DFT results

[DFT-r2SCAN] Pt3Ni in #166 (remark: metallic, and in good metals electrons carry most of the heat): K/G = 2.94, compressional wave velocity = 4.38 km/s, transverse acoustic velocity = 2.12 km/s, mean acoustic wave velocity = 2.38 km/s, Debye temperature = 291 K, minimum lattice thermal conductivity = 0.81 W/m·K
[DFT-r2SCAN] CuAg2LaF8 in #2 (remark: metallic, and in good metals electrons carry most of the heat): K/G = 3.42, compressional wave velocity = 4.19 km/s, transverse acoustic velocity = 1.92 km/s, mean acoustic wave velocity = 2.16 km/s, Debye temperature = 264 K, minimum lattice thermal conductivity = 0.75 W/m·K